Calculated properties

IrPt2Zn4 (space group Cmmm) by DFT-r2SCAN → plasma frequency 4.63 eV, rms Fermi velocity 6.67 ×10⁵ m/s, resistivity times mean free path 16.4 ×10⁻¹⁶ Ω m², lowest plasma frequency 3.53 eV, highest plasma frequency 5.18 eV, resistivity times mean free path along best axis 13.0 ×10⁻¹⁶ Ω m²
Mo3Cu (space group Immm), on the lattice of Mo3Ag by DFT-r2SCAN → resistivity at 300 K 35.5 μΩ cm